crystal, symmetry, functional, remark, formation energy per atom [eV atom⁻¹]
orthorhombic LaRhZn2Al2, Cmmm, PBEsol, -, -0.55
hexagonal Mg2Al, P-62m, r2SCAN, -, 0.01
orthorhombic Rb3AuGe4, Pmmn, HSE06, -, -0.25
rhombohedral Hf2VB6, R-3m, PBE, doubtful: it includes the strain energy of another functional's geometry, -0.88
orthorhombic Ag2PbSnS4, I222, r²SCAN+rVV10, -, -0.38
C15 CaNi2, -, PET-OMat-S (machine-learned potential), -, -0.19
tetragonal CsAgCl2, -, r²SCAN+rVV10, -, -1.51
monoclinic Li2FeCrO4, P2/c, r²SCAN+U, -, -2.15